Simulation summary

At the GGA-PBE level, PtMgLiSb [F-43m] shows a cell volume (Z = 4) of 284.6 Å³ and a volume per atom of 17.79 Å³. At the PBE+U level, CrCuSi2O6 [C222] shows a cell volume of 292.8 Å³, a number of formula units Z of 2 and a volume per atom of 14.64 Å³. According to rev-vdW-DF2, ZrPdSe4 [P2/m] has a cell volume (6 atoms) of 135.5 Å³ and a volume per atom of 22.59 Å³. According to GGA-PBE, EuLi2GeS4 [I-42m] has a cell volume (Z = 2) of 332.5 Å³ and a volume per atom of 20.78 Å³. According to GGA-PBEsol, Pt4Cu3Co [P4/mmm] has a cell volume of 105.5 Å³ and a number of atoms in the cell of 8. According to r²SCAN, YbZnSi [P-6m2] has a cell volume (3 atoms) of 59.82 Å³ and a volume per atom of 19.94 Å³. According to r²SCAN, CsMgF3 [Pm-3m] has a cell volume of 73.75 Å³ and a number of atoms in the cell of 5. According to GGA-PBEsol, Al2YGe2 [P-3m1] has a cell volume of 102.1 Å³ and a number of atoms in the cell of 5. According to HSE06, Zn3Pd2Sc [P4mm] has a cell volume of 94.22 Å³ and a number of formula units Z of 1. At the GGA-PBE level, Ge5STe4 [I4/mmm] shows a cell volume of 517.7 Å³ and a number of formula units Z of 2. At the r2SCAN+rVV10 level, SnTiS4 [P2/m] shows a cell volume (Z = 1) of 128.6 Å³. At the MACE-MPA-0 (machine-learned potential) level, wurtzite InSb [P63mc] shows a cell volume (4 atoms) of 144.4 Å³. At the r2SCAN+rVV10 level, AuAgBa4 [C2/c] shows a cell volume of 1171 Å³, a number of formula units Z of 4 and a volume per atom of 48.79 Å³. According to LDA, PdSe [P63/mmc] has a cell volume (Z = 2) of 69.86 Å³. According to GGA-PBEsol, SnGeSi4 [Cm] has a cell volume of 585.8 Å³ and a number of formula units Z of 4. According to r²SCAN, GaZn2Sc [P4/mmm] has a cell volume (Z = 1) of 65.76 Å³.